Calculated properties

r²SCAN+rVV10 predicts that Fm-3m ScSe(100) on R-3m Sb(0001) has a work of separation of 0.589 J/m², a shortest distance across of 3.07 Å and a contact potential of -0.853 eV.